Calculations on BeZnS2 (I-42d) with PET-MAD-S 1.6 (machine-learned potential) yield a unit cell volume (16 atoms) of 269.5 Å³.